{"formula": "SrMgNi(PO4)2", "sg": "P-1", "xc": "r²SCAN+U", "bulk modulus B [GPa]": 82}
{"formula": "Fe5Co6Al", "sg": "Immm", "xc": "r²SCAN", "bulk modulus B [GPa]": 201}
{"formula": "Fe3 Pd2 Pt1", "sg": "Cmmm, #65", "xc": "MACE-MPA-0 (machine-learned potential)", "bulk modulus B [GPa]": 180}
{"formula": "Co4 Pb1 Sc5", "sg": "P4/mmm, #123", "xc": "SevenNet-l3i5 (machine-learned potential)", "bulk modulus B [GPa]": 103}
{"formula": "C2 In1 K1 O6", "sg": "R-3, #148", "xc": "GGA-PBEsol", "bulk modulus B [GPa]": 52}
{"formula": "Ba1 F4 Fe1", "sg": "Cmc2_1, #36", "xc": "r²SCAN+U", "bulk modulus B [GPa]": 59}
{"formula": "Cu3 Sr1 Zn1", "sg": "Imma, #74", "xc": "r²SCAN", "bulk modulus B [GPa]": 65}
{"formula": "Al1 Fe1 O5 Ti1", "sg": "Cmc2_1, #36", "xc": "r²SCAN+U", "bulk modulus B [GPa]": 196}
{"formula": "chalcopyrite copper aluminium disulphide", "xc": "r²SCAN", "bulk modulus B [GPa]": 88, "lab value": "bulk modulus 94 GPa (chalcopyrite)"}
{"formula": "Mg1 Sc1 Zn4", "sg": "Pmmm, #47", "xc": "GGA-PBEsol", "bulk modulus B [GPa]": 75}
{"formula": "Co1 Ge1 S1", "sg": "P2_1, #4", "xc": "r²SCAN", "bulk modulus B [GPa]": 138}
{"formula": "Pb1 Se2 Ta1", "sg": "P6_3/mmc, #194", "xc": "GGA-PBEsol", "bulk modulus B [GPa]": 68}
{"formula": "Ag1 Hg2 In1 S4", "sg": "I-42m, #121", "xc": "r²SCAN+rVV10", "bulk modulus B [GPa]": 62}
{"formula": "C10H4Cl2N2S", "sg": "P-1, #2", "xc": "r²SCAN+rVV10", "bulk modulus B [GPa]": 12}
{"formula": "Cu3 Zn1 Zr2", "sg": "P6_3/mmc, #194", "xc": "r²SCAN", "bulk modulus B [GPa]": 117}
{"formula": "Ti2Bi", "sg": "I4/mmm", "xc": "r²SCAN+rVV10", "bulk modulus B [GPa]": 86}
{"formula": "VCu", "sg": "P4/mmm", "case": "on the lattice of VRh", "xc": "GGA-PBEsol", "bulk modulus B [GPa]": 128}
{"formula": "Ge2 Hf1 Ni4 Sc2 Si2", "sg": "Immm, #71", "xc": "r²SCAN", "bulk modulus B [GPa]": 156}
{"formula": "LaIr4Zn8", "sg": "I4/mmm", "xc": "r²SCAN", "bulk modulus B [GPa]": 143}
{"formula": "Ag1 Al1", "sg": "P-6m2, #187", "case": "superlattice with a 1 + 1 repeat", "xc": "GGA-PBEsol", "bulk modulus B [GPa]": 107}
{"formula": "Au1 La8 Sn2", "sg": "C2/m, #12", "xc": "r²SCAN", "bulk modulus B [GPa]": 38}
{"formula": "Ag1 In1 Mn2 Se4", "sg": "I-42m, #121", "xc": "r²SCAN+rVV10", "bulk modulus B [GPa]": 54}
{"formula": "F5 Ge1 Se2", "sg": "C2/m, #12", "xc": "r²SCAN+rVV10", "bulk modulus B [GPa]": 33}
{"formula": "rhombohedral potassium metaniobate", "sg": "R3m, #160", "xc": "r²SCAN+rVV10", "bulk modulus B [GPa]": 136, "lab value": "KNbO3 (orthorhombic, Amm2): bulk modulus 143 GPa (300 K, isothermal, Murnaghan fit to 12 GPa, high-pressure X-ray diffraction)"}